Ge₂Si [Imma, no. 74]; MACE-MPA-0 (machine-learned potential); cell volume 267.2 Å³; number of formula units Z 4